- SrC6F in P-6m2: r2SCAN min. plasma freq. over all directions 1.68 eV, largest principal value of the plasma frequency tensor 5.83 eV, rms Fermi velocity 7.47 10⁵ m/s, ρ_0λ 16.4 10⁻¹⁶ Ω m², minimum ρλ over the transport axes 11.7 10⁻¹⁶ Ω m², worst-axis ρλ product 79.9 10⁻¹⁶ Ω m²